Simulation summary

Within DFT-PBE, tetragonal Ta2GeSi3 (P4mm) is found to have a unit cell volume of 91.25 Å³, a number of atoms in the cell of 6 and a volume per atom of 15.21 Å³.